DFT results

Hf3N4 [C2/m], Co on Hf's site, site 4i at 0.23 0 0.73, in the growth that favours it most by r²SCAN with HSE06 band edges (remark: further charges may be stable) => formation energy with Fermi level at valence band top (charge +2) 3.03 eV, formation energy with Fermi level at valence band top (charge +1) 3.64 eV, formation energy with Fermi level at valence band top (charge 0) 4.10 eV, formation energy with Fermi level at valence band top (charge -1) 4.96 eV, formation energy with Fermi level at valence band top (charge -2) 6.49 eV
orthorhombic ordered W0.5Mo0.5Se2 [Cmm2, No. 35], H_i, Δμ at the growth limit of lowest defect ΔH_f by r²SCAN+rVV10 with HSE06 band edges (remark: further charges may be stable) => formation energy with Fermi level at valence band top (charge +1) 0.84 eV, formation energy with Fermi level at valence band top (charge 0) 1.86 eV
Cd3TeS2 [Fdd2], interstitial S, in the growth that favours it most by r²SCAN+rVV10 with HSE06 band edges => formation energy with Fermi level at valence band top (charge +1) 1.34 eV, formation energy with Fermi level at valence band top (charge 0) 1.55 eV
tetragonal SrZnAsF [P4/nmm, No. 129], Zn_Sr, Δμ at the growth limit of lowest defect ΔH_f by r²SCAN with HSE06 band edges => formation energy with Fermi level at valence band top (charge 0) 2.37 eV, formation energy with Fermi level at valence band top (charge -1) 3.27 eV, formation energy with Fermi level at valence band top (charge -2) 4.39 eV
monoclinic Cu2HgIn2S5 [Cm, No. 8], Nd_Hg, Δμ at the growth limit of lowest defect ΔH_f by r²SCAN with HSE06 band edges => formation energy with Fermi level at valence band top (charge +1) 0.98 eV, formation energy with Fermi level at valence band top (charge 0) 1.72 eV
LaMg2NbN4 [Pmn21], La on Mg's site, in the growth that favours it most by r²SCAN with HSE06 band edges (remark: further charges may be stable) => formation energy with Fermi level at valence band top (charge +1) -1.60 eV
Ca2TiSnSi2O10 [P-1], Si vacancy, in the growth that favours it most by r²SCAN with HSE06 band edges (remark: further charges may be stable) => formation energy with Fermi level at valence band top (charge +4) 0.78 eV, formation energy with Fermi level at valence band top (charge +3) 0.71 eV, formation energy with Fermi level at valence band top (charge +2) 1.97 eV, formation energy with Fermi level at valence band top (charge +1) 3.73 eV, formation energy with Fermi level at valence band top (charge 0) 5.81 eV, formation energy with Fermi level at valence band top (charge -1) 7.89 eV
cubic Y3Au3Bi4 [I-43d, No. 220], Te_Bi, Δμ at the growth limit of lowest defect ΔH_f by r²SCAN+rVV10 with HSE06 band edges => formation energy with Fermi level at valence band top (charge +1) 0.36 eV, formation energy with Fermi level at valence band top (charge 0) 1.10 eV